Ag2SiTeO6 [R3, no. 146] / r2SCAN+rVV10 / volume of the unit cell (hexagonal axes) 363.8 Å³ / number of atoms in the cell 30 / volume per atom 12.13 Å³
triclinic thallium antimony sulfide / PET-MAD-S 1.6 (machine-learned potential) / unit cell volume (Z = 4) 447.7 Å³ / volume per atom 27.98 Å³
RuNiBi2 [P-3m1, no. 164] / MACE-MPA-0 (machine-learned potential) / cell volume 80.68 Å³ / number of formula units Z 1
CsIF2 [C2/m, no. 12] / r2SCAN+rVV10 / cell volume (Z = 2) 218.7 Å³